| crystal | symmetry | theory | mean Bader effective charge QB of Sr [e] | mean Bader effective charge QB of Ag [e] | mean Bader effective charge QB of In [e] |
|---|---|---|---|---|---|
| Ag2 In1 Sr5 | No. 140 | DFT (r2SCAN) | 1.18 | -1.61 | -2.68 |